Calculated properties

[r2SCAN+rVV10] NdCl3·6H2O (P2/c): bulk over shear modulus = 2.55, longitudinal sound speed = 4.06 km/s, transverse sound speed = 2.06 km/s, mean sound speed = 2.31 km/s, Debye temperature = 307 K, minimum lattice thermal conductivity = 0.91 W/(m K)
[r²SCAN] LaMn2GeP (I4mm) (remark: metallic, and in good metals electrons carry most of the heat): bulk over shear modulus = 1.35, longitudinal sound speed = 4.85 km/s, transverse sound speed = 2.96 km/s, mean sound speed = 3.27 km/s, Debye temperature = 367 K, minimum lattice thermal conductivity = 0.85 W/(m K)
[r²SCAN] silver ruthenium fluoride AgRuF6 (P-31c, trigonal): bulk over shear modulus = 2.51, longitudinal sound speed = 2.35 km/s, transverse sound speed = 1.20 km/s, mean sound speed = 1.35 km/s, Debye temperature = 164 K, minimum lattice thermal conductivity = 0.44 W/(m K)
[r²SCAN] Nb-Pt-Ag compound Nb6PtAg (Pm-3, cubic) (remark: metallic, and in good metals electrons carry most of the heat): bulk over shear modulus = 2.50, longitudinal sound speed = 5.43 km/s, transverse sound speed = 2.77 km/s, mean sound speed = 3.11 km/s, Debye temperature = 356 K, minimum lattice thermal conductivity = 0.90 W/(m K)
[r²SCAN] CeAgSn (P63mc) (remark: metallic, and in good metals electrons carry most of the heat): bulk over shear modulus = 1.66, longitudinal sound speed = 3.93 km/s, transverse sound speed = 2.27 km/s, mean sound speed = 2.52 km/s, Debye temperature = 254 K, minimum lattice thermal conductivity = 0.54 W/(m K)
[r2SCAN+U] calcium cobalt oxide CaCo4O8 (C2/m, monoclinic): bulk over shear modulus = 2.05, longitudinal sound speed = 7.65 km/s, transverse sound speed = 4.16 km/s, mean sound speed = 4.64 km/s, Debye temperature = 660 K, minimum lattice thermal conductivity = 2.0 W/(m K)
[r²SCAN] Ca-Mg compound Ca6Mg23 (Fm-3m, cubic) (remark: metallic, and in good metals electrons carry most of the heat): bulk over shear modulus = 1.65, longitudinal sound speed = 5.87 km/s, transverse sound speed = 3.40 km/s, mean sound speed = 3.77 km/s, Debye temperature = 376 K, minimum lattice thermal conductivity = 0.79 W/(m K)
[r²SCAN] Ba-Zn-In compound Ba2Zn3In5 (Ibam, orthorhombic) (remark: metallic, and in good metals electrons carry most of the heat): bulk over shear modulus = 1.65, longitudinal sound speed = 3.54 km/s, transverse sound speed = 2.05 km/s, mean sound speed = 2.27 km/s, Debye temperature = 227 K, minimum lattice thermal conductivity = 0.48 W/(m K)
[r2SCAN+rVV10] β-BiI (C2/m): bulk over shear modulus = 2.15, longitudinal sound speed = 1.96 km/s, transverse sound speed = 1.05 km/s, mean sound speed = 1.17 km/s, Debye temperature = 102 K, minimum lattice thermal conductivity = 0.19 W/(m K)
[r²SCAN] La-Cu-Zn compound LaCu3Zn2 (Cmmm, orthorhombic) (remark: metallic, and in good metals electrons carry most of the heat): bulk over shear modulus = 2.50, longitudinal sound speed = 4.38 km/s, transverse sound speed = 2.24 km/s, mean sound speed = 2.51 km/s, Debye temperature = 293 K, minimum lattice thermal conductivity = 0.76 W/(m K)
[r2SCAN+U] copper molybdenum oxide Cu3Mo4O12 (R-3, rhombohedral): bulk over shear modulus = 2.24, longitudinal sound speed = 7.63 km/s, transverse sound speed = 4.04 km/s, mean sound speed = 4.51 km/s, Debye temperature = 604 K, minimum lattice thermal conductivity = 1.8 W/(m K)
[r2SCAN+rVV10] AgAlGeSe4 (I-4, tetragonal): bulk over shear modulus = 2.27, longitudinal sound speed = 3.48 km/s, transverse sound speed = 1.84 km/s, mean sound speed = 2.05 km/s, Debye temperature = 208 K, minimum lattice thermal conductivity = 0.46 W/(m K)
[r²SCAN] Nb-W-Mn compound Nb4WMn5 (P4/mmm, tetragonal) (remark: metallic, and in good metals electrons carry most of the heat): bulk over shear modulus = 2.24, longitudinal sound speed = 6.32 km/s, transverse sound speed = 3.34 km/s, mean sound speed = 3.74 km/s, Debye temperature = 462 K, minimum lattice thermal conductivity = 1.2 W/(m K)
[r²SCAN] spinel Sc2Se4Zn: bulk over shear modulus = 2.30, longitudinal sound speed = 4.80 km/s, transverse sound speed = 2.52 km/s, mean sound speed = 2.82 km/s, Debye temperature = 292 K, minimum lattice thermal conductivity = 0.66 W/(m K)
[r²SCAN] magnesium cadmium oxide Mg3CdO4 (Cmmm, orthorhombic): bulk over shear modulus = 1.62, longitudinal sound speed = 7.62 km/s, transverse sound speed = 4.43 km/s, mean sound speed = 4.92 km/s, Debye temperature = 672 K, minimum lattice thermal conductivity = 1.9 W/(m K)
[r²SCAN] La-Ni-Sn compound La2NiSn3 (Cm, monoclinic) (remark: metallic, and in good metals electrons carry most of the heat): bulk over shear modulus = 2.13, longitudinal sound speed = 3.83 km/s, transverse sound speed = 2.06 km/s, mean sound speed = 2.30 km/s, Debye temperature = 231 K, minimum lattice thermal conductivity = 0.51 W/(m K)